First-principles data

Sr₂Ni₂Ru₂Si₃Ge (C2, no. 5) | r2SCAN-L | unit cell volume: 356.3 Å³ | number of formula units Z: 2
GdFe₂B₂ (I4/mmm, no. 139) | SevenNet-0 (machine-learned potential) | unit cell volume: 126.9 Å³ | number of formula units Z: 2
Ni₅Au₂ (C2/m, no. 12) | GGA-PBE | unit cell volume: 181.0 Å³ | number of formula units Z: 2
IrCo₂Pt (I4̄m2, no. 119) | SevenNet-0 (machine-learned potential) | unit cell volume (8 atoms): 104.6 Å³ | volume per atom: 13.07 Å³
celestine (SrSO4) (Pnma) | GGA-PBEsol | unit cell volume: 305.3 Å³ | number of formula units Z: 4
MgAg2SiTe2S2 (C2) | optB88-vdW | unit cell volume (Z = 2): 422.3 Å³ | volume per atom: 26.39 Å³
BaGaN (C2/m, no. 12) | r²SCAN | unit cell volume (Z = 4): 282.6 Å³
Mg2Ni3As (R-3m) | PET-OMat-S (machine-learned potential) | unit cell volume (hexagonal axes): 248.1 Å³ | number of atoms in the cell: 18 | volume per atom: 13.78 Å³
LaCo₃O₆ (Cmcm, no. 63) | r²SCAN | unit cell volume: 460.8 Å³ | number of atoms in the cell: 40 | volume per atom: 11.52 Å³
ZnAg₆Cl₈ (Fm3̄m, no. 225) | GGA-PBEsol | unit cell volume: 1269 Å³ | number of atoms in the cell: 60
TiCd (P4/nmm, no. 129) | PET-OMAD-S (machine-learned potential) | unit cell volume: 72.69 Å³ | number of atoms in the cell: 4
TaNbW₂ (F4̄3m, no. 216) | r²SCAN | unit cell volume: 268.0 Å³ | number of formula units Z: 4